Calculated properties

- PdNbSi in Pnma, +2% biaxial strain in the (001) plane, other dimensions held: DFT (PBEsol) density of states within about 0.4 eV of the Fermi level 0.581 states/eV per atom, energy relative to the unstrained cell 16.78 meV/atom, mean in-plane stress, positive in tension 8.622 GPa
- KCs2Sb in P6_3/mmc: r2SCAN+rVV10 shifted to the HSE06 gap refractive index at long wavelengths 2.55, electronic permittivity 6.51, refractive index at 589 nm 2.54, birefringence at long wavelengths 0.068, birefringence at 589 nm 0.693, onset of direct absorption at 1 per μm 1.21 eV
- Mg2BO3F in Pnma, (210)-oriented surface: DFT (PBEsol) surface ionization energy 6.00 eV
- a-O0.6La0.2Al0.2, Ge atom occupying a La site (Ge_La): hybrid DFT (HSE06) (remark: this method failed its lab check; a learned potential made the glass) standard deviation over sites of the transition level above valence band (+1/0) 0.41 eV, standard deviation over sites of the transition level above valence band (0/-1) 0.29 eV, standard deviation over sites of the transition level above valence band (+1/-1) 0.33 eV
- AlGa3Se3S in P3m1, at 4.5 GPa: r2SCAN+D3(BJ) change in volume -9.526 %
- ScAg3Zn4 in P4/mmm: DFT (r2SCAN) wavelength (dip in reflectance) 480 nm, reflectance (dip in reflectance) 49 %
- C10H4Ba2O9 in C2/c: r2SCAN+rVV10 electron density of states mass 5.5 m_e, effective density of conduction states at 300 K 3.2e+20 per cm³, distance to the next conduction band 0.53 eV, hole mass 3.8 m_e, hole density of states mass 6.5 m_e, effective density of valence states at 300 K 4.1e+20 per cm³
- MoNbS4 in Amm2: HSE06+D3(BJ) lowest optical phonon at the zone centre (negative if imaginary) 163.3 cm⁻¹
- C3H4LiN7O in P-1: r2SCAN+rVV10 elastic constant (C11) 36.0 GPa, elastic constant (C12) 14.9 GPa, elastic constant (C13) 12.7 GPa, elastic constant (C22) 45.9 GPa, elastic constant (C23) 40.6 GPa, elastic constant (C33) 159 GPa
- Mg2LaP2 in P-3m1: DFT (r2SCAN) mean Bader charge (La) 1.52 e, mean Bader charge (Mg) 1.60 e, mean Bader charge (P) -2.36 e
- SnUNa2Cl8 in P2/m: r2SCAN+U mean Bader charge (Na) 0.89 e, mean Bader charge (U) 2.45 e, mean Bader charge (Sn) 1.38 e, mean Bader charge (Cl) -0.70 e
- ZrMgSiO5 in Cc: DFT (r2SCAN) (remark: doubtful) hole mass (harmonic mean over directions) 4.232 m_e
- Zn2MgO3 in Cmc2_1: DFT (r2SCAN) formation energy -2.05 eV/atom
- a-SrSiAlOxNy (Sr:Si:Al = 60:35:5, O:N = 84:16): hybrid DFT (HSE06) (remark: a learned potential made the glass) calculated gap with tail states 3.691 eV
- BaSnSi5N8 in Cm, B on Si's site: the study of a defect (r2SCAN, against HSE06's band edges) dopant's formation energy in mid-gap 0.18 eV
- wurtzite CdS: hybrid DFT (HSE06) calculated smallest direct gap 2.208 eV; vs lab value: band gap 2.42 eV (hexagonal)
- C12H21NO in P2_1: r2SCAN+rVV10 shear modulus 6.8 GPa, Young's modulus 17.2 GPa, Poisson ratio 0.25, density 1.22 g/cm³, hydrostatic bulk modulus 10.7 GPa, universal anisotropy index 0.78
- CuLaMg2P3 in P6_3/mmc: PET-MAD-S 1.6 (machine-learned potential) (remark: without LO-TO splitting) highest zone-center phonon frequency 391 cm-1
- MgIr2Ge in Cmcm: DFT (r2SCAN) width of hyperbolic range 0.00 eV, mean interband ε2 from 800 to 2500 nm 26
- Cs2Zn(N3)4 in Pca21: r2SCAN shifted to the HSE06 gap refractive index at 589 nm (along a) 1.62, refractive index at 589 nm (along b) 2.01, refractive index at 589 nm (along c) 1.76
- Sr3P14 in P2_1/c, C atom occupying a P lattice site (C_P), site 4e at 0.25 0.0 0.68: r2SCAN with HSE06 band edges zero phonon line (electron capture at charge 0) 1.72 eV, relaxation energy (electron capture at charge 0) 0.50 eV, mean phonon energy (electron capture at charge 0) 28 meV, lower bound on the Huang Rhys factor (electron capture at charge 0) 17.9, classical barrier to nonradiative capture (electron capture at charge 0) 0.74 eV, emission peak if radiative (electron capture at charge 0) 1.22 eV
- SrLi4As2 in R-3m, Bi atom occupying an As lattice site (Bi_As), 1 in 14: PET-OMat-S+D3(BJ) (machine-learned potential) substitution energy 1.05 eV
- AlZr3Mg in Cmcm: DFT (r2SCAN) absorption of a small sphere in water (400 to 700 nm) 14 μm²/μm³, absorption of a small sphere in water (700 to 1350 nm) 4.2 μm²/μm³
- TiVO4 in C2221: r2SCAN+U largest atomic moment 0.81 μB, magnetisation 0.17 T, lead of parallel spins over the best other order 1 meV per magnetic atom
- Cu(111) on Sr-ended SrHfO3(101) (orthorhombic perovskite structure): r2SCAN+rVV10 (remark: this method failed a lab check: a work of adhesion's change between two substrates) work of separation 1.02 J/m², work of adhesion (at most twice the metal's surface energy) 1.02 J/m², contact angle 117 degrees
- Li3TaO4(001) [C2/c] with a NiSi(111) [Pnma] overlayer: r2SCAN+rVV10 (remark: this method failed a lab check: work of separation) work of separation 1.28 J/m²
- Nb2Ta3TiN6 in R32: HSE03 calculated band gap 0.00 eV
- DyTiGe in P4/nmm, dilute Ni solute: DFT (r2SCAN) (remark: it replaces Ge) heat of solution at saturation 0.71 eV, change of volume -3.3 Å³ per solute atom
- ZnAu3Cu6 in P2_1/m: DFT (r2SCAN) states at the Fermi level per eV per atom of its element (Cu 3d) 0.095, states at the Fermi level per eV per atom of its element (Au 5d) 0.075, states at the Fermi level per eV per atom of its element (Zn 3d) 0.007
- SrP in Immm: PET-OMat-S (machine-learned potential) lowest optical phonon at the zone centre (negative if imaginary) 111.9 cm⁻¹
- Pd5Ge in C2/m: PBEsol+DMFT at 600 K with a fixed double counting magnetic ions' share of the states at the poorer edge of the gap by DMFT, taken as 0 if there is no gap or a wide band sets it 0.00 %
- ZnAuAgSc in F-43m: DFT (r2SCAN) plasma frequency 5.80 eV, rms Fermi velocity 6.63 ×10⁵ m/s, resistivity times mean free path 10.2 ×10⁻¹⁶ Ω m²